First-principles data

Task: estimate the PET-OMat-S (machine-learned potential) result for BeZn2S2Se (No. 156).
Answer: enthalpy of formation -0.79 eV per atom

Q: What does PBEsol on HSE06 bands with spin–orbit coupling give for InAlPAs (No. 25) (-0.5% biaxial strain in the (001) plane)?
A: The μn (directional avg., T = 300 K) is 372.4 cm²/(V s), the average in-plane electron mobility at 300 K (strain plane) is 306.2 cm²/(V s), the out-of-plane electron mobility at 300 K under in-plane strain is 504.7 cm²/(V s), the p-type carrier mobility at 300 K (orientational average) is 277.8 cm²/(V s), the average hole drift mobility in the plane of strain at 300 K is 316.0 cm²/(V s) and the hole drift mobility perpendicular to the plane of strain (T = 300 K) is 201.2 cm²/(V s).

Task: estimate the PBEsol on HSE06 bands with spin–orbit coupling result for zinc-blende BeSe (F-43m) (-1.5% biaxial strain in the (001) plane).
Answer: μn (directional avg., T = 300 K) 672.5 cm²/(V s), average in-plane electron mobility at 300 K (strain plane) 572.7 cm²/(V s), out-of-plane electron mobility at 300 K under in-plane strain 872.0 cm²/(V s), p-type carrier mobility at 300 K (orientational average) 430.2 cm²/(V s), average hole drift mobility in the plane of strain at 300 K 452.9 cm²/(V s) and hole drift mobility perpendicular to the plane of strain (T = 300 K) 384.7 cm²/(V s)

Task: estimate the r²SCAN result for LaCuSb2 (P4/nmm).
Answer: V/N 25.1 Å³/atom

Task: estimate the r²SCAN result for LiPd (No. 141).
Answer: magnetic moment 0.00 μB per atom

Q: What does Boltzmann equation in r2SCAN give for LiCuO (No. 139)?
A: The wave-like tunneling fraction of the lattice thermal conductivity at 300 K from the Boltzmann transport equation with r2SCAN is 4 %, the lattice thermal conductivity (κxx + κyy + κzz)/3 at 300 K (r2SCAN, BTE) is 7.61 W/mK, the κph anisotropy ratio (max/min, 300 K, r2SCAN-BTE) is 1.25, the lattice thermal conductivity along the least conductive direction at 300 K (BTE, r2SCAN) is 6.51 W/mK, the mean ratio of phonon line width to phonon frequency at 300 K (DFT-BTE, r2SCAN) is 2.3 % and the lattice thermal conductivity κL at 300 K with 20 nm grains (r2SCAN) is 2.9 W/mK.

Task: estimate the HSE06 result for zinc-blende MnSe (No. 216).
Answer: magnetic moment 0.00 μB per atom

Task: estimate the PBE result for Al3AsSb2 (P3m1) (-3% biaxial strain in the (10-10) plane) (remark: doubtful: the gap is so narrow that the bands may be inverted).
Answer: directionally averaged hole effective mass (harmonic mean) 0.198 m0

Q: What does SCAN give for PtAu (No. 123) (remark: doubtful: it includes the strain energy of another functional's geometry)?
A: The mixing energy relative to Pt and Au in the Fm-3m structure is 102.8 meV/atom.

Task: estimate the PBEsol result for NiCu3 (No. 221).
Answer: isotropic Poisson ratio (VRH) 0.352, longitudinal wave speed cL in a polycrystal 5.358 km/s, polycrystalline shear wave velocity 2.560 km/s and Debye characteristic temperature from elastic data 385.4 K

Task: estimate the HSE06 result for PbGeO3 (Cmcm).
Answer: theoretical energy band gap 2.44 eV
Experiment gives PbGeO3 (phase not stated) an optical gap of 3.94 eV (powder, nanostructure, flower-like microstructures of nanorods 100-300 nm wide, optical absorption edge).

Q: What does PET-OMAD-S (machine-learned potential) give for AgCu2Au (No. 156)?
A: The V/N is 14.4 Å³/atom.